CoNb4C2S4 in P2/m, #10; r2SCAN; principal component of the electric field gradient at the cobalt site: 1.03 ×10²¹ V/m²; η of the EFG at Co: 0.81; Co quadrupolar coupling magnitude: 10.5 MHz; position of the highest-frequency peak in the cobalt NQR spectrum: 2.08 MHz
GdBeAlO4 (gadolinium beryllium aluminum oxide) in Pnma, #62; HSE06; computed direct gap Eg^dir: 6.23 eV
Ti5Ni6Zn in Immm; r2SCAN; principal component of the electric field gradient at the zinc site: -1.70 ×10²¹ V/m²; η of the EFG at Zn: 0.58; Zn quadrupolar coupling magnitude: 5.03 MHz; position of the highest-frequency peak in the zinc NQR spectrum: 1.43 MHz
SrCaCuO3 (strontium calcium copper oxide) in C2/m, #12; r2SCAN; bandgap pressure coefficient αP: 0.5 meV/GPa; computed hydrostatic deformation potential of the gap (dE_g/dlnV): -0.05 eV; computed hydrostatic deformation potential of the lowest direct gap (dE/d ln V): -0.14 eV; log-log slope of magnetic moment versus volume: 0.15; hydrostatic bulk modulus: 113 GPa
CdSnSe in R3m; r2SCAN; ΔHf: 0.0 eV atom⁻¹
mercury(II) hydroxide fluoride in P212121, #19; r2SCAN+rVV10; ρ: 7.89 g/cm3; formation energy ΔEcp relative to the most competing phases: -15 meV per atom; energy of cohesion: 2.85 eV atom⁻¹
Ca5Ta4O15 (calcium tantalum oxide) in P-3c1, #165; r2SCAN; SOC-corrected cohesive energy: 6.79 eV atom⁻¹
Ba2SmMoO6 (barium samarium molybdenum oxide) in P-1, #2; r2SCAN+U; maximum atomic-sphere spin moment excluding 4f moments: 0.52 μ_B
CsIn2I3 in C2/c; r2SCAN+rVV10; In quadrupolar coupling magnitude: 28.9 MHz; position of the highest-frequency peak in the indium NQR spectrum: 4.81 MHz
LaYO2Te in I4mm, #107; PBEsol; stiffness matrix element C13: 43.71 GPa; stiffness matrix element C33: 118.6 GPa; stiffness matrix element C44: 18.66 GPa; VRH Poisson's ratio: 0.303; aggregate compressional wave velocity VP: 4.460 km/s; vt (polycrystal): 2.370 km/s
Zn2AlO2N in Cmc21, #36, V_N, host decomposition products as atomic reservoirs; r2SCAN with HSE06 band edges (remark: further charges may be stable); formation energy at the VBM for charge state +3: -1.24 eV; formation energy at the VBM for charge state +2: -0.13 eV; formation energy at the VBM for charge state +1: 0.73 eV
silicon carbide, migration of the N interstitial, 4H, q=-1; RPA+ on HSE06's orbitals (remark: this method missed its lab check); hopping barrier within the (0 0 1) plane: 2.53 eV
BaGaGeH in P3m1, #156, T = 600 K; r2SCAN; lattice thermal conductivity κL of an individual 100 nm crystallite along the a axis: 3.1 W/(m K); b-axis κph within one 100 nm crystallite: 3.1 W/(m K); lattice contribution to the thermal conductivity along c within one grain of size 100 nm: 2.1 W/(m K)
AlAs0.1875P0.1875Sb0.625/In0.3125Al0.6875As on InP(110); HSE06+SOC; CBM of the second layer relative to the first layer: -0.0759 eV; VBM of the first layer relative to the second layer: 0.382 eV; computed energy gap of the first layer: 1.33 eV; computed energy gap of the second layer: 1.63 eV
SrNi4O8 (strontium nickel oxide) in R-3m, #166, (0001)-oriented surface; r2SCAN; surface energy γ: 0.8 J m-2
KTl2SbCl6 in R3, #146; r2SCAN+SOC; spin splitting of the valence band: 0.00 meV; spin splitting of the conduction band: 5 meV; spin-splitting coefficient α for conduction electrons: 0.11 eV Å
MgCo intermetallic in Fd-3m, #227, (331)-oriented surface; r2SCAN; surface energy γ: 1.4 J m-2
Ba2Au5Zn3 in Ibam; r2SCAN; volume per atom: 23 A^3/atom
orthorhombic perovskite lanthanum gallate; AMSET (on r2SCAN's bands); photodiode electron mobility μn: 75.8 cm²/(V s); hole drift mobility in the photodiode: 7.1 cm²/(V s)
Ca5P3 (calcium phosphide) in Pnma, #62; r2SCAN+rVV10; electron count per formula unit in the interstitial region: 0.29
cesium metaborate in R-3c, #167; r2SCAN; electron effective mass in the ab plane: 0.61 m₀; effective electron mass in the c direction: 0.44 m₀
MgPb2S3 in Immm; PET-OMat-S (machine-learned potential); lowest Γ-point phonon frequency excluding acoustic modes (imaginary reported as negative): -100.2 1/cm
Ag2As3 (silver arsenide) in C2/m, #12; r2SCAN; minimum As–As interatomic distance: 2.41 angstrom; minimum Ag–As interatomic distance: 2.48 angstrom
B8 magnesium telluride, T = 300 K; r2SCAN+rVV10; lattice thermal conductivity (kL): 2.9 W/(m K); lattice thermal conductivity without isotope scattering: 3.0 W/(m K); lattice thermal conductivity of a polycrystal with 100 nm grains: 2.3 W/(m K); lattice thermal diffusivity αL: 1.9 mm²/s; CV/V: 1.52 MJ/(m³ K); anharmonic linewidth/frequency (heat-capacity-weighted, %): 4.6
Sr2Ir2InSn3 intermetallic in Cm, #8; r2SCAN (remark: metallic, and in good metals electrons carry most of the heat); Pugh ratio (K/G): 1.83; speed of longitudinal sound waves: 3.65 km/s; vt: 2.05 km/s; Debye velocity: 2.28 km/s; Debye temp.: 235 K; lower limit of lattice thermal conductivity: 0.51 W/(m K)
Al2In in Pmmn; HSE06; computed energy gap: 0.0 eV
Li2MgBr4 (lithium magnesium bromide) in Cmmm, #65; r2SCAN; Li a-axis RMS displacement at 298 K: 0.193 angstrom; RMS atomic displacement (Li, b axis, 298 K): 0.198 angstrom; rms displacement of Li along c at 298 K: 0.184 angstrom; Mg a-axis RMS displacement at 298 K: 0.141 angstrom; RMS atomic displacement (Mg, b axis, 298 K): 0.127 angstrom; rms displacement of Mg along c at 298 K: 0.119 angstrom
Mg2InSn2 intermetallic in Cmmm, #65; r2SCAN; interband contribution to ε2 at 3 eV: 7.5; interband contribution to ε2 at 5 eV: 3.2
RbCuVTe3 (rubidium copper vanadium telluride) in P21/m, #11; r2SCAN+rVV10; density-of-states mass of conduction electrons: 2.1 m₀; NC (300 K): 7.7e+19 per cm³; separation between the lowest conduction band and the next one of the same spin: 0.04 eV; mh: 3.8 m₀; density-of-states mass md* for holes: 5.5 m₀; effective density of states in the valence band at room temperature: 3.2e+20 per cm³
Ho5AsS5 in C2/m; r2SCAN; volume per atom: 23 A^3/atom
F-43m ZnTe(110) on Ia-3 Dy2O3(110); r2SCAN+rVV10; ideal work of separation (W_sep): 0.57 J m-2; minimum atom–atom distance between film and substrate: 1.95 angstrom; interface dipole Δ: 1.59 eV
Nb3Mo2Co intermetallic in P4/mmm, #123; PBEsol; volume per atom: 16 A^3/atom